Computed values

tetragonal Ga2AlP2As in I-4m2, tetragonal (-0.75% biaxial strain in the (001) plane) was studied in r²SCAN-L, where its strain-induced change in total energy equals 1.675 meV per atom and its mean biaxial stress (tension positive) equals -1.010 GPa.
tetragonal AlB2N3 in P-4m2, tetragonal (+1.5% biaxial strain in the (001) plane) was studied in PET-OMAD-S (machine-learned potential), where its strain-induced change in total energy equals 5.903 meV per atom and its mean biaxial stress (tension positive) equals 8.549 GPa.
YSc2In2N5 in R-3m (-1.5% biaxial strain in the (0001) plane) was studied in r2SCAN, where its strain-induced change in total energy equals 8.277 meV per atom and its mean biaxial stress (tension positive) equals -6.881 GPa.
Within r2SCAN, trigonal GaBP2 in P3m1, trigonal (+3% biaxial strain in the (0001) plane, other dimensions held) is found to have a strain-induced change in total energy of 22.85 meV per atom and a mean biaxial stress (tension positive) of 7.239 GPa.
Within r2SCAN, cubic Cs2NaRhF6 in Fm-3m, cubic (+4.5% biaxial strain in the (001) plane) is found to have a strain-induced change in total energy of 12.47 meV per atom and a mean biaxial stress (tension positive) of 2.414 GPa.
Within r2SCAN, GaAl2P3 in Imm2 (-2% uniaxial strain along [100]) is found to have a strain-induced change in total energy of 3.787 meV per atom and a stress along the uniaxial loading direction (positive for tension) of -2.963 GPa.
Within PET-MAD-S 1.6 (machine-learned potential), KClF6 in R-3m (-0.8% biaxial strain in the (11-20) plane) is found to have a strain-induced change in total energy of 0.230 meV per atom and a mean biaxial stress (tension positive) of -0.331 GPa.
Within PBEsol, Si3Ge7 in I-4m2 (+2.4% uniaxial strain along [100], other dimensions held) is found to have a strain-induced change in total energy of 5.605 meV per atom and a stress along the uniaxial loading direction (positive for tension) of 3.498 GPa.
monoclinic Sc2Au2Zn3 in C2/m, monoclinic (+2.4% biaxial strain in the (100) plane) was studied in PET-OMAD-S (machine-learned potential), where its strain-induced change in total energy equals 8.332 meV per atom and its mean biaxial stress (tension positive) equals 3.133 GPa.
Within PBEsol, t-hafnium oxide (-0.8% uniaxial strain along [110]) is found to have a strain-induced change in total energy of 1.106 meV per atom and a stress along the uniaxial loading direction (positive for tension) of -3.787 GPa.